Simulation summary

## Mo6GaAl in Pm-3
DFT (r2SCAN) results
interband ε2 (0.5 eV): 53
interband ε2 (0.75 eV): 70
interband ε2 (1 eV): 53
interband ε2 (1.25 eV): 50
interband ε2 (1.5 eV): 39
interband ε2 (2 eV): 31